DFT results

With MACE-MPA-0+D3(BJ) (machine-learned potential), we obtain for CO2 [Pbcn] a volume of the unit cell of 209.9 Å³ and a number of formula units Z of 4.